DFT-r2SCAN gives ZrOsH6 in F-43m a crystal density of 7.01 g/cm^3 and a cohesion energy of 3.82 eV atom⁻¹.
DFT-r2SCAN predicts that Hf2FeNi in Fm-3m has a crystal density of 12.34 g/cm^3, a decomposition energy (negative if stable) of 97 meV per atom, a cohesion energy of 5.76 eV atom⁻¹ and a DOS at the Fermi level of 0.89 per eV per atom.